{"compound": "K4U3Si4O17", "space_group": "C2/m", "method": "r2SCAN+U shifted to the HSE06 gap", "refractive index at long wavelengths": 1.70, "electronic permittivity": 2.90, "refractive index at 589 nm": 1.74, "birefringence at long wavelengths": 0.131, "birefringence at 589 nm": 0.183, "onset of direct absorption at 1 per μm [eV]": 2.87}
{"compound": "Zr5CuSb3", "space_group": "P63/mcm", "system": "neutral zirconium antisite on the copper site, 36-atom cell, from the pure elements", "method": "DFT-r2SCAN", "formation energy [eV]": 2.68}
{"compound": "Ti4MoPd", "space_group": "P4/mmm", "method": "DFT-r2SCAN", "colour CIELAB (L*)": 82, "colour CIELAB (a*)": 0.00, "colour CIELAB (b*)": 6, "colour CIELAB (C*)": 6}
{"compound": "Pb2CdPtO6", "space_group": "Cmmm", "method": "DFT-r2SCAN", "permittivity at 633 nm (ε1)": 4.9, "permittivity at 633 nm (ε2)": 4.2}
{"compound": "CaGa2Te4", "space_group": "Cccm", "method": "r2SCAN+rVV10", "lattice thermal conductivity in its best direction at 300 K by the Boltzmann equation in r2SCAN [W/(m K)]": 2.26}
{"compound": "HgSnSbAs", "space_group": "Cc", "method": "r2SCAN+rVV10", "calculated band gap [eV]": 0.00}
{"compound": "Fe5Al3", "space_group": "Im-3m", "method": "DFT-r2SCAN", "unscreened plasma energy of free electrons [eV]": 5.11, "lowest plasmon [eV]": 18.62, "plasmonic quality −ε1/ε2 at 633 nm": 0.22, "sunlight absorbed by an opaque piece [%]": 38, "daylight through a 10 nm film [%]": 34, "mean interband ε2 from 800 to 2500 nm": 32}
{"compound": "La3IrPd2Sn3", "space_group": "P-62m", "method": "DFT-HSE06", "calculated band gap [eV]": 0.00}